With r2SCAN, we obtain for the (1 1 0) face of Cs2CrF6 (space group Fm-3m, #225) (6.3 Å film) a z_max − z_min of the slab's atomic positions of 5.420 angstrom.